Calculated properties

compound & symmetry & theory & result \\
\hline
Cs2PbF2Cl4 & I4/mmm, tetragonal & PET-MAD-S 1.6 (machine-learned potential) & unit cell volume 538.8 Å³; number of atoms in the cell 18 \\
CaMg4 & Immm, orthorhombic & r2SCAN & cell volume V (Z = 2) 263.3 Å³ \\
AlTaO4 & I-4m2 & LDA & conventional cell volume 135.0 Å³; number of formula units Z 2 \\
FrRb2Ag3As2 & R-3m, rhombohedral & PET-MAD-S 1.6 (machine-learned potential) & unit cell volume (hexagonal axes, Z = 3) 763.0 Å³ \\
vacancy-ordered double perovskite Cs2SnCl6 & - & MACE-MPA-0 (machine-learned potential) & unit-cell volume (Z = 4) 1247 Å³; volume per atom 34.63 Å³ \\
AlThSbO6 & P312, trigonal & HSE06 & unit cell volume (9 atoms) 112.3 Å³ \\
In3GaP3As & P1, triclinic & PBEsol & cell volume 197.3 Å³; number of formula units Z 1 \\
Zr & Fm-3m, cubic & r2SCAN & unit-cell volume (4 atoms) 93.33 Å³ \\
Zr4TaN4 & I4/m, tetragonal & PET-OMAD-S (machine-learned potential) & volume of the unit cell 227.8 Å³; number of atoms in the cell 18 \\
La4PTe2Se & P2/m, monoclinic & MACE-MPA-0 (machine-learned potential) & unit-cell volume (Z = 1) 247.8 Å³ \\
AgCu2 & Cmcm, orthorhombic & AM05 & cell volume V (Z = 4) 158.2 Å³ \\
Ga2Te2S3 & C2/m, monoclinic & BEEF-vdW & conventional cell volume 407.2 Å³; number of formula units Z 2; volume per atom 29.09 Å³ \\